Simulation summary

Sr3Mg2 (P4/mbm) by r2SCAN → density of states at the Fermi level 0.98 per eV per atom
rhombohedral Cu3Mn3Te8 (R-3m, No. 166) by r2SCAN → density of states at the Fermi level 0.57 per eV per atom